PBEsol run on FeCu2Ga [P4/mmm] (remark: doubtful) finished: magnetocrystalline anisotropy (positive for an easy axis) = -0.022 meV/atom, magnetocrystalline anisotropy per volume (positive for an easy axis) = -0.304 MJ/m³